First-principles data

At the GGA-PBEsol level, ordered Ge<sub>2.5</sub>Si<sub>1.5</sub>C<sub>3</sub> (No. 8) (-1% equibiaxial strain in (001)) shows an average DOS within approximately ±0.4 eV of the Fermi level of 0.110 states/eV per atom, a strain energy of 2.677 meV/atom and an avg. in-plane stress (+ = tension) of -2.993 GPa. At the G0W0 from r2SCAN level, Ra<sub>2</sub>Ba<sub>2</sub>O(O<sub>2</sub>)<sub>3</sub> (No. 10) shows a calculated G₀W₀ gap of 4.32 eV. According to r2SCAN+rVV10, BaAu<sub>2</sub>SnSeS<sub>3</sub> (No. 1) has a phonon free energy at 50 K of 27 meV/atom, a phonon free energy at 100 K of 20 meV/atom, a phonon free energy at 200 K of -7 meV/atom, a phonon free energy at 298 K of -44 meV/atom, a phonon free energy at 600 K of -202 meV/atom and a phonon free energy at 1000 K of -469 meV/atom. According to r2SCAN+rVV10, the indium phosphide (110)/indium arsenide (110) heterojunction, coincidence cell 2 (remark: this method missed its lab check) has a VBO (InP relative to InAs) of -0.38 eV and a CBO (InP relative to InAs) of 0.64 eV. In experiments on the interface of InP with InAs, the conduction band offset is 0.5 eV (InP's edge is the higher).